DFT results

formula; space group; functional; remark; result
La2Ru4Si3GeN2; Amm2, No. 38; PBEsol; -; "unit cell volume 386.9 Å³; number of formula units Z 2"
Ba3Y4O9; R-3c, No. 167; r2SCAN; -; "unit cell volume (hexagonal axes) 1634 Å³; number of atoms in the cell 96"
InBrI2; Cm, No. 8; LDA; -; "unit cell volume (Z = 2) 305.2 Å³; volume per atom 38.15 Å³"
zinc-blende GaN; -; LAK; -; "unit cell volume (Z = 4) 94.25 Å³; volume per atom 11.78 Å³"
CuSiO3; Pbca, No. 61; r2SCAN+U+rVV10; -; "unit cell volume 852.0 Å³; number of formula units Z 16; volume per atom 10.65 Å³"
CsKHgTe; P4_222, No. 93; MACE-MPA-0 (machine-learned potential); -; unit cell volume (16 atoms) 661.1 Å³
Hf3Se4Te2; C2/m, No. 12; HSE06+D3; -; "unit cell volume 495.2 Å³; number of atoms in the cell 18; volume per atom 27.51 Å³"
zinc-blende InP; -; r2SCAN; -; "unit cell volume 206.1 Å³; number of formula units Z 4; volume per atom 25.76 Å³"
In2Tl2Al3As7; R3m, No. 160; SevenNet-0 (machine-learned potential); -; "unit cell volume (hexagonal axes) 1162 Å³; number of formula units Z 3"
MgCd7C4; P-43m, No. 215; MACE-MPA-0 (machine-learned potential); -; "unit cell volume 202.3 Å³; number of atoms in the cell 12"
Cu8Au4Ga; Pmm2, No. 25; r2SCAN; -; "unit cell volume 183.4 Å³; number of formula units Z 1"
AlBAs2; P-6m2; PBE+D3; -; unit cell volume (Z = 1) 93.91 Å³
Au5Sb; R32, No. 155; PBE; -; "unit cell volume (hexagonal axes, 18 atoms) 341.5 Å³; volume per atom 18.97 Å³"
In3GaTeSeS2; Pm, No. 6; r2SCAN; doubtful: it relaxed to a cell whose proportions differ from the given one's by over 8%; "unit cell volume 223.9 Å³; number of formula units Z 1"
Sc3AlN4; P4/mmm, No. 123; PBE+D3(BJ)-ATM; -; "unit cell volume 84.93 Å³; number of formula units Z 1"
Ag2ZnSiS2TeSe; Cm; rev-vdW-DF2; -; unit cell volume (Z = 2) 386.5 Å³
NaMn3Cl8; C2/m, No. 12; r2SCAN+U+rVV10; -; "unit cell volume 553.9 Å³; number of atoms in the cell 24; volume per atom 23.08 Å³"
Mn2P5O16; P2/c, No. 13; r2SCAN; -; "unit cell volume 610.4 Å³; number of atoms in the cell 46"
ZrPtGa2; Cmcm, No. 63; r2SCAN; -; "unit cell volume 268.8 Å³; number of atoms in the cell 16"
AlGa3Se4F4; P3m1, No. 156; vdW-DF3-opt2; -; unit cell volume (12 atoms) 258.0 Å³
TaV2S5Se; P3m1; LDA; doubtful; unit cell volume (Z = 1) 152.4 Å³
Ba4Mg2BiAsSb2; Pm, No. 6; r2SCAN; -; "unit cell volume 371.7 Å³; number of atoms in the cell 10"
WMoCr; P3m1, No. 156; r2SCAN; -; unit cell volume (Z = 2) 86.20 Å³
GePbCSn; Pmm2, No. 25; PBE; -; "unit cell volume 97.96 Å³; number of formula units Z 1"
Hf2ZrW3N6; P-62m, No. 189; PBEsol; -; "unit cell volume 130.0 Å³; number of atoms in the cell 12"
PdV2AsTe; P2_1/m, No. 11; PBEsol; -; "unit cell volume 175.3 Å³; number of atoms in the cell 10"
Ca3BiP; Pnma, No. 62; r2SCAN+rVV10; -; "unit cell volume 619.6 Å³; number of atoms in the cell 20"
La3Ir2C2Sb; Pmmm, No. 47; r2SCAN+rVV10; -; "unit cell volume 175.4 Å³; number of formula units Z 1"
PtPd2; P-3m1, No. 164; HSE12s; -; "unit cell volume 44.59 Å³; number of formula units Z 1"
KSnAs; R3m, No. 160; r2SCAN; -; "unit cell volume (hexagonal axes) 286.7 Å³; number of formula units Z 3; volume per atom 31.86 Å³"
KIO3; R3c, No. 161; r2SCAN; -; unit cell volume (hexagonal axes, 30 atoms) 533.1 Å³
Rb5TlCl2Br4; Cm, No. 8; r2SCAN; -; "unit cell volume 935.9 Å³; number of atoms in the cell 24"